Simulation summary

When CoFeCrO4 (space group P41) is calculated with r2SCAN+U, the effective density of states for holes at room temperature is 4.5e+20 cm^-3, the splitting between the top valence band and the next same-spin band is 0.00 eV and the splitting between the highest spin-up and highest spin-down valence states is 0.12 eV. When AgCuF6 (space group R-3) is calculated with r2SCAN, the effective density of states for holes at room temperature is 1.8e+20 cm^-3, the splitting between the top valence band and the next same-spin band is 0.07 eV and the splitting between the highest spin-up and highest spin-down valence states is 0.48 eV. When KNiFe₂Br₈ (space group P1) is calculated with r2SCAN+U+rVV10, the effective density of states for holes at room temperature is 5e+20 cm^-3, the splitting between the top valence band and the next same-spin band is 0.69 eV and the splitting between the highest spin-up and highest spin-down valence states is 0.37 eV. We ran r2SCAN+rVV10 on NpOF3 (space group C2/m) and found that its effective density of states for holes at room temperature is 6.2e+20 cm^-3, its splitting between the top valence band and the next same-spin band is 0.02 eV and its splitting between the highest spin-up and highest spin-down valence states is 1.45 eV. We ran r2SCAN+U on TlBe₂MoF₈ (space group R-3) and found that its effective density of states for holes at room temperature is 6.8e+20 cm^-3, its splitting between the top valence band and the next same-spin band is 0.13 eV and its splitting between the highest spin-up and highest spin-down valence states is 0.64 eV. When BaPb₂P₂ (space group R-3m) is calculated with r2SCAN+rVV10, the effective density of states for holes at room temperature is 3.2e+18 cm^-3 and the VB1–VB2 splitting is 1.18 eV. When Mn₃Cr₄CmO₁₂ (space group Im-3) is calculated with r2SCAN+U, the effective density of states for holes at room temperature is 1.4e+20 cm^-3, the splitting between the top valence band and the next same-spin band is 0.06 eV and the splitting between the highest spin-up and highest spin-down valence states is 0.94 eV. We ran r2SCAN on Cs₃GdSb₂O₆ (space group P-3m1) and found that its effective density of states for holes at room temperature is 1.4e+19 cm^-3, its splitting between the top valence band and the next same-spin band is 0.79 eV and its splitting between the highest spin-up and highest spin-down valence states is 0.19 eV. We ran r2SCAN+rVV10 on HgNpSnCl₆ (space group P312) and found that its effective density of states for holes at room temperature is 3.3e+19 cm^-3, its splitting between the top valence band and the next same-spin band is 0.95 eV and its splitting between the highest spin-up and highest spin-down valence states is 0.17 eV. We ran r2SCAN+rVV10 on Rb₂Ce₂HfS₆ (space group C2/m) and found that its effective density of states for holes at room temperature is 1.1e+21 cm^-3, its splitting between the top valence band and the next same-spin band is 0.00 eV and its splitting between the highest spin-up and highest spin-down valence states is 2.01 eV. When TlMoH2Cl8 (space group P-1) is calculated with r2SCAN+U+rVV10, the effective density of states for holes at room temperature is 8.7e+19 cm^-3, the splitting between the top valence band and the next same-spin band is 0.50 eV and the splitting between the highest spin-up and highest spin-down valence states is 0.60 eV. We ran r2SCAN+U on Mn₂HfTiO₆ (space group R3) and found that its effective density of states for holes at room temperature is 4.2e+20 cm^-3, its splitting between the top valence band and the next same-spin band is 0.00 eV and its splitting between the highest spin-up and highest spin-down valence states is 0.10 eV. We ran r2SCAN+rVV10 on KNaNpCl₆ (space group P-31c) and found that its effective density of states for holes at room temperature is 1.8e+21 cm^-3, its splitting between the top valence band and the next same-spin band is 0.00 eV and its splitting between the highest spin-up and highest spin-down valence states is 1.18 eV. When C₁₆H₁₀CuN₁₂ (space group P-1) is calculated with r2SCAN+rVV10, the effective density of states for holes at room temperature is 6.6e+20 cm^-3, the splitting between the top valence band and the next same-spin band is 0.00 eV and the splitting between the highest spin-up and highest spin-down valence states is 0.03 eV. We ran r2SCAN+U on Ti11O18 (space group P1) and found that its effective density of states for holes at room temperature is 8.1e+20 cm^-3, its splitting between the top valence band and the next same-spin band is 0.06 eV and its splitting between the highest spin-up and highest spin-down valence states is 0.04 eV. We ran r2SCAN on LaBePuN₃ (space group P-1) and found that its effective density of states for holes at room temperature is 6.4e+20 cm^-3, its splitting between the top valence band and the next same-spin band is 0.00 eV and its splitting between the highest spin-up and highest spin-down valence states is 0.86 eV. When CuMoSbO₆ (space group P4₂nm) is calculated with r2SCAN+U, the effective density of states for holes at room temperature is 5.1e+20 cm^-3, the splitting between the top valence band and the next same-spin band is 0.00 eV and the splitting between the highest spin-up and highest spin-down valence states is 0.60 eV. When Mg₃₀ZnMnO₃₂ (space group P4/mmm) is calculated with r2SCAN+U, the effective density of states for holes at room temperature is 1e+21 cm^-3, the splitting between the top valence band and the next same-spin band is 0.00 eV and the splitting between the highest spin-up and highest spin-down valence states is 1.68 eV. When Rb2NpBr4Cl2 (space group C2/m) is calculated with r2SCAN+rVV10, the effective density of states for holes at room temperature is 1.9e+20 cm^-3, the splitting between the top valence band and the next same-spin band is 0.01 eV and the splitting between the highest spin-up and highest spin-down valence states is 0.70 eV. We ran r2SCAN+U+rVV10 on K₃NaCr₂Cl₉ (space group P-3m1) and found that its effective density of states for holes at room temperature is 4.9e+19 cm^-3, its splitting between the top valence band and the next same-spin band is 1.60 eV and its splitting between the highest spin-up and highest spin-down valence states is 2.04 eV. We ran r2SCAN on CsEuTe3O8 (space group P-1) and found that its effective density of states for holes at room temperature is 2.1e+20 cm^-3, its splitting between the top valence band and the next same-spin band is 0.04 eV and its splitting between the highest spin-up and highest spin-down valence states is 0.17 eV. We ran r2SCAN on LaCmV₂O₈ (space group I-4m2) and found that its effective density of states for holes at room temperature is 3.8e+20 cm^-3, its splitting between the top valence band and the next same-spin band is 0.00 eV and its splitting between the highest spin-up and highest spin-down valence states is 0.67 eV. When PbNiCr₂O₈ (space group P-3m1) is calculated with r2SCAN+U, the effective density of states for holes at room temperature is 5.5e+20 cm^-3, the splitting between the top valence band and the next same-spin band is 0.00 eV and the splitting between the highest spin-up and highest spin-down valence states is 0.06 eV. We ran r2SCAN+rVV10 on Rb₂RhCl₄F₂ (space group C2/m) and found that its effective density of states for holes at room temperature is 1.9e+20 cm^-3, its splitting between the top valence band and the next same-spin band is 0.08 eV and its splitting between the highest spin-up and highest spin-down valence states is 0.31 eV. We ran r2SCAN+U on MnV₅O₁₂ (space group C2) and found that its effective density of states for holes at room temperature is 6.3e+19 cm^-3, its splitting between the top valence band and the next same-spin band is 0.15 eV and its splitting between the highest spin-up and highest spin-down valence states is 2.91 eV. When Er2Mn2O7 (space group Fd-3m) is calculated with r2SCAN+U, the effective density of states for holes at room temperature is 2.4e+20 cm^-3, the splitting between the top valence band and the next same-spin band is 0.00 eV and the splitting between the highest spin-up and highest spin-down valence states is 0.01 eV. We ran r2SCAN on PbNbF6 (space group C2/m) and found that its effective density of states for holes at room temperature is 2.7e+20 cm^-3. When CdAmTiSbO₇ (space group Imma) is calculated with r2SCAN, the effective density of states for holes at room temperature is 3e+20 cm^-3, the splitting between the top valence band and the next same-spin band is 0.12 eV and the splitting between the highest spin-up and highest spin-down valence states is 2.59 eV. When Tl₂PaNpO₆ (space group I4/mmm) is calculated with r2SCAN, the effective density of states for holes at room temperature is 3e+20 cm^-3, the splitting between the top valence band and the next same-spin band is 0.40 eV and the splitting between the highest spin-up and highest spin-down valence states is 1.14 eV. We ran r2SCAN on SnRuIrO₆ (space group P4₂nm) and found that its effective density of states for holes at room temperature is 1.8e+20 cm^-3, its splitting between the top valence band and the next same-spin band is 0.00 eV and its splitting between the highest spin-up and highest spin-down valence states is 0.26 eV. We ran r2SCAN+rVV10 on Ag2Bi2Al2S3Cl8 (space group P-62c) and found that its effective density of states for holes at room temperature is 8.2e+19 cm^-3 and its VB1–VB2 splitting is 0.00 eV. When Ag₂MnCl₆ (space group R-3) is calculated with r2SCAN+U+rVV10, the effective density of states for holes at room temperature is 2.3e+20 cm^-3, the splitting between the top valence band and the next same-spin band is 0.00 eV and the splitting between the highest spin-up and highest spin-down valence states is 0.01 eV.